r2SCAN+rVV10 shifted to the HSE06 gap predicts that Sr₃AsP₂ (space group P6̄2m) has a refractive index at 589 nm (across c) of 2.76 and a refractive index at 589 nm (along c) of 3.83.